Computed values

r²SCAN predicts that Al2AuLaNi (No. 129) has a states at the Fermi level per eV per atom of its element (La 5d) of 1.01, a states at the Fermi level per eV per atom of its element (La 4f) of 0.083, a states at the Fermi level per eV per atom of its element (Ni 3d) of 0.61, a states at the Fermi level per eV per atom of its element (Au 5d) of 0.090 and a states at the Fermi level per eV per atom of its element (Al 3p) of 0.63.
r²SCAN gives SeTeZr2 (No. 99) a states at the Fermi level per eV per atom of its element (Zr 4d) of 0.98, a states at the Fermi level per eV per atom of its element (Te 5s) of 0.006, a states at the Fermi level per eV per atom of its element (Te 5p) of 0.090 and a states at the Fermi level per eV per atom of its element (Se 4p) of 0.052.
r²SCAN gives Cu2InY2 (No. 127) a states at the Fermi level per eV per atom of its element (Y 4d) of 1.19, a states at the Fermi level per eV per atom of its element (Cu 3d) of 0.096, a states at the Fermi level per eV per atom of its element (In 5s) of 0.023 and a states at the Fermi level per eV per atom of its element (In 5p) of 0.53.
r²SCAN predicts that CaFe4Ga8 (No. 139) has a states at the Fermi level per eV per atom of its element (Ca 3d) of 0.26, a states at the Fermi level per eV per atom of its element (Fe 3d) of 0.98, a states at the Fermi level per eV per atom of its element (Ga 4s) of 0.043 and a states at the Fermi level per eV per atom of its element (Ga 4p) of 0.17.
r²SCAN gives HfCrC (P-62m) a states at the Fermi level per eV per atom of its element (Hf 5d) of 0.22, a states at the Fermi level per eV per atom of its element (Cr 3d) of 0.51 and a states at the Fermi level per eV per atom of its element (C 2p) of 0.051.
r²SCAN gives Al3MnPt4 (No. 166) a states at the Fermi level per eV per atom of its element (Mn 3d) of 0.26, a states at the Fermi level per eV per atom of its element (Pt 5d) of 0.22 and a states at the Fermi level per eV per atom of its element (Al 3p) of 0.21.
r²SCAN predicts that Au8In2Sb (No. 2) has a states at the Fermi level per eV per atom of its element (Au 5d) of 0.082, a states at the Fermi level per eV per atom of its element (In 5s) of 0.12, a states at the Fermi level per eV per atom of its element (In 5p) of 0.30, a states at the Fermi level per eV per atom of its element (Sb 5s) of 0.068 and a states at the Fermi level per eV per atom of its element (Sb 5p) of 0.53.
r²SCAN gives EuKPd4 (No. 216) a states at the Fermi level per eV per atom of its element (Eu 5d) of 0.12, a states at the Fermi level per eV per atom of its element (Eu 4f) of 5.06 and a states at the Fermi level per eV per atom of its element (Pd 4d) of 0.42.
r²SCAN gives Ir5MgTa4 (No. 123) a states at the Fermi level per eV per atom of its element (Ta 5d) of 1.07 and a states at the Fermi level per eV per atom of its element (Ir 5d) of 0.46.
r²SCAN predicts that Co2NiCu (R-3m) has a states at the Fermi level per eV per atom of its element (Co 3d) of 0.88, a states at the Fermi level per eV per atom of its element (Ni 3d) of 1.02 and a states at the Fermi level per eV per atom of its element (Cu 3d) of 0.17.
r²SCAN predicts that AlNbPdPt (No. 99) has a states at the Fermi level per eV per atom of its element (Nb 4d) of 1.13, a states at the Fermi level per eV per atom of its element (Pd 4d) of 0.33, a states at the Fermi level per eV per atom of its element (Pt 5d) of 0.33 and a states at the Fermi level per eV per atom of its element (Al 3p) of 0.24.
r2SCAN+rVV10 gives ScGeTe4 (Cmc21) a states at the Fermi level per eV per atom of its element (Sc 3d) of 0.25, a states at the Fermi level per eV per atom of its element (Ge 4s) of 0.078, a states at the Fermi level per eV per atom of its element (Ge 4p) of 0.12, a states at the Fermi level per eV per atom of its element (Te 5s) of 0.004 and a states at the Fermi level per eV per atom of its element (Te 5p) of 0.31.
r2SCAN+rVV10 predicts that In3La2SnTe6 (No. 12) has a states at the Fermi level per eV per atom of its element (La 5d) of 0.33, a states at the Fermi level per eV per atom of its element (La 4f) of 0.043, a states at the Fermi level per eV per atom of its element (In 5s) of 0.46, a states at the Fermi level per eV per atom of its element (In 5p) of 0.037, a states at the Fermi level per eV per atom of its element (Sn 5s) of 0.15 and a states at the Fermi level per eV per atom of its element (Sn 5p) of 0.17.
r2SCAN+rVV10 gives Rh3Te8 (R-3) a states at the Fermi level per eV per atom of its element (Rh 4d) of 0.41, a states at the Fermi level per eV per atom of its element (Te 5s) of 0.027 and a states at the Fermi level per eV per atom of its element (Te 5p) of 0.22.
r²SCAN predicts that InNb2Pd8 (No. 12) has a states at the Fermi level per eV per atom of its element (Nb 4d) of 1.16, a states at the Fermi level per eV per atom of its element (Pd 4d) of 0.30, a states at the Fermi level per eV per atom of its element (In 5s) of 0.085 and a states at the Fermi level per eV per atom of its element (In 5p) of 0.34.
r²SCAN gives CaAg2PuS4 (I-4m2) a states at the Fermi level per eV per atom of its element (Ag 4d) of 0.11, a states at the Fermi level per eV per atom of its element (Ca 3d) of 0.018, a states at the Fermi level per eV per atom of its element (Pu 6d) of 0.030, a states at the Fermi level per eV per atom of its element (Pu 5f) of 2.42 and a states at the Fermi level per eV per atom of its element (S 3p) of 0.15.